ensemble Monte Carlo (on r²SCAN's valleys corrected by HSE06) gives ZnBa<sub>2</sub>As<sub>2</sub> (space group Ibam) an average electron transit velocity for the first 50 nm traveled in a 100 kV/cm field of 0.42 10⁷ cm/s and an electron drift velocity at 100 kV/cm of 0.42 10⁷ cm/s.